Simulation summary

When a substitutional Ti impurity at the vanadium site in scheelite-type ScVO4 is calculated with the study of a defect (r2SCAN, against HSE06's band edges), the defect formation energy at mid-gap under the most favorable growth conditions is 0.79 eV.
We ran the study of a defect (r2SCAN, against HSE06's band edges, with one trapped carrier's self-interaction removed) on a Mg interstitial in Mg2GeO4 in Fd-3m and found that its defect formation energy at mid-gap under the most favorable growth conditions is 3.55 eV and its energy to form the interstitial from its elemental reservoir at a mid-gap Fermi level is 0.64 eV.
When a substitutional Fe impurity at the Si site in 4H-SiC is calculated with the study of a defect (r2SCAN, against HSE06's band edges), the defect formation energy at mid-gap under the most favorable growth conditions is 3.16 eV.
When Ni on Cu's site in NaCuHgHfO4 in P2/c is calculated with the study of a defect (r2SCAN, against HSE06's band edges), the defect formation energy at mid-gap under the most favorable growth conditions is 1.36 eV.
When a substitutional vanadium impurity at the Ga site in GaAs is calculated with the study of a defect (r2SCAN, against HSE06's band edges), the defect formation energy at mid-gap under the most favorable growth conditions is 1.18 eV.
When interstitial Mn in Si2ON2 in Cmc21 is calculated with the study of a defect (r2SCAN, against HSE06's band edges), the defect formation energy at mid-gap under the most favorable growth conditions is 2.81 eV and the energy to form the interstitial from its elemental reservoir at a mid-gap Fermi level is 2.76 eV.
When a substitutional Li impurity at the Y site in Ba2Y2O5 in C2/m is calculated with the study of a defect (r2SCAN, against HSE06's band edges, with one trapped carrier's self-interaction removed), the defect formation energy at mid-gap under the most favorable growth conditions is 0.55 eV.
When a substitutional N impurity at the O site in Ba2In2O5 in Ima2 is calculated with the study of a defect (r2SCAN+rVV10, against HSE06's band edges), the defect formation energy at mid-gap under the most favorable growth conditions is 2.51 eV.
When a substitutional Hg impurity at the Al site in Al17O21N3 in P1 is calculated with the study of a defect (r2SCAN, against HSE06's band edges, with one trapped carrier's self-interaction removed), the defect formation energy at mid-gap under the most favorable growth conditions is 4.60 eV.
We ran the study of a defect (r2SCAN, against HSE06's band edges) on interstitial Li in MgAl2GeN4 in I-42m and found that its defect formation energy at mid-gap under the most favorable growth conditions is 0.87 eV and its energy to form the interstitial from its elemental reservoir at a mid-gap Fermi level is 0.29 eV.
We ran the study of a defect (r2SCAN, against HSE06's band edges) on an interstitial H atom in ZnBeTe2 in Pmn2_1 and found that its defect formation energy at mid-gap under the most favorable growth conditions is 1.26 eV.
When a substitutional Rb impurity at the Ca site in Ca4Bi2O in I4/mmm is calculated with the study of a defect (r2SCAN+rVV10, against HSE06's band edges), the defect formation energy at mid-gap under the most favorable growth conditions is 0.45 eV and the ΔHf of the defect at EF = E_VBM + Eg/2 on its energetically preferred site, in its most favorable growth limit is 0.45 eV.